Ga₂Sc₃N₅ [R-3m, #166]
functional: PBEsol
remark: without LO-TO splitting
top zone-centre optical mode: 666 cm-1